{"compound": "Ac1 In1 Mg1 Zn2", "space_group": "I-4m2, no. 119", "method": "DFT (r2SCAN)", "ε_2 at 0.5 eV excluding the intraband (Drude) term": 46, "ε_2 at 0.75 eV excluding the intraband (Drude) term": 49, "ε_2 at 1 eV excluding the intraband (Drude) term": 25, "ε_2 at 1.25 eV excluding the intraband (Drude) term": 18, "ε_2 at 1.5 eV excluding the intraband (Drude) term": 22, "ε_2 at 2 eV excluding the intraband (Drude) term": 22}
{"compound": "LaRhO3", "space_group": "Pnma", "method": "r2SCAN + SOC", "remark": "The undoped crystal's own electrons and holes change the coefficient by 10 μV/K or more up to 10¹⁸ per cm³ at 600 K and up to 10¹⁹ at 900 K, and the second set's often at heavier doping and lower temperature too. Those values, of which some even have their sign reversed, hang on the gap, and on giving electrons and holes the same relaxation time. r2SCAN usually makes a gap too narrow. HSE06 gives these bands a gap of 2.12 eV", "σ/τ (undoped, 600 K) [×10¹⁸ per Ω m s]": 0.0038, "σ/τ (undoped, 900 K) [×10¹⁸ per Ω m s]": 0.11}
{"compound": "ordered Hf0.75Zr0.25C", "space_group": "Pm-3m, no. 221", "method": "DFT (r2SCAN)", "crystallographic density D_x [g cm⁻³]": 11.09, "energy above the lowest-energy combination of other phases [meV atom⁻¹]": 3, "crystal binding energy relative to isolated atoms [eV per atom]": 8.00, "Fermi-level density of states [per eV per atom]": 0.12}
{"compound": "Ba6 Br2 Cl1 N3", "space_group": "C2/m, no. 12", "method": "r2SCAN+rVV10 shifted to the HSE06 gap", "zero-frequency electronic refractive index": 2.19, "ε_∞": 4.81, "index of refraction n for 589 nm light": 2.37, "long-wavelength birefringence": 0.015, "birefringence at 589 nm": 0.004, "E_onset (direct absorption, α = 1/μm) [eV]": 2.38}
{"compound": "B4 Ta3 Ti1", "space_group": "Pmm2, no. 25", "method": "DFT (r2SCAN)", "remark": "metallic, and in good metals electrons carry most of the heat", "K/G": 1.26, "longitudinal sound velocity [km/s]": 6.95, "shear sound velocity [km/s]": 4.32, "mean sound speed [km/s]": 4.76, "θ_Debye [K]": 637, "minimum phonon thermal conductivity [W m-1 K-1]": 1.7}
{"compound": "Mg5 P4 Sr1(10-10)", "space_group": "P-3m1, no. 164", "system": "terminated by half a plane of SrMg over Mg2P2", "method": "DFT (r2SCAN)", "outward relaxation of surface Sr atoms relative to the slab center [Å]": -0.07, "outward relaxation of surface Mg atoms relative to the slab center [Å]": -0.83}
{"compound": "Mn1 O8 Sn1 Sr4", "space_group": "P4/mmm, no. 123", "method": "r2SCAN+U", "magnetic moment per atom [μB per atom]": 0.00}
{"compound": "Ga1 O5 Sr1 Tc1", "space_group": "C2/c, no. 15", "method": "DFT (r2SCAN)", "V/N [Å^3/atom]": 13.2}
{"compound": "Cl4 Sn1", "space_group": "P-43m, no. 215", "method": "HSE06+BSE", "ground-state direct-exciton binding energy [eV]": 2.302, "lowest bright exciton energy [eV]": 2.956}
{"compound": "Ag1 Al1 Y1", "space_group": "P-6m2, no. 187", "method": "DFT (r2SCAN)", "ΔH_f [eV per atom]": -0.46}
{"compound": "Ba2 P1 Pd6 Pt1", "space_group": "C2/m, no. 12", "method": "DFT (r2SCAN)", "Drude plasma energy ħΩ_p [eV]": 2.57, "rms electron group velocity at E_F [×10⁵ m/s]": 3.59, "resistivity–mean free path product (ρλ) [×10⁻¹⁶ Ω m²]": 28.1, "minimum unscreened plasma frequency [eV]": 2.32, "ω_p,max [eV]": 2.94, "resistivity × MFP along the best axis [×10⁻¹⁶ Ω m²]": 21.5}
{"compound": "Sb3O(PO4)3", "space_group": "P21/m", "method": "DFT (r2SCAN)", "energy above the hull (EAH) [meV atom⁻¹]": 127, "crystal binding energy relative to isolated atoms [eV per atom]": 4.75, "crystallographic density D_x [g cm⁻³]": 3.73, "ΔE_f with SOC [eV per atom]": -1.859}